First-principles data

orthorhombic ZrV2O5 (Cmcm) by r2SCAN+U+rVV10 => total magnetic moment 0.00 μB/formula unit
trigonal KSb (P3_221) by HSE06+D3 => net moment per formula unit 0.00 μB
orthorhombic Co2Ir5Ge (Amm2) by r2SCAN meta-GGA => net magnetic moment 0.00 μB/formula unit
monoclinic Au8MnCu3 (C2/m) by HISS (remark: another spin order may be lower) => total magnetic moment 4.80 μB/formula unit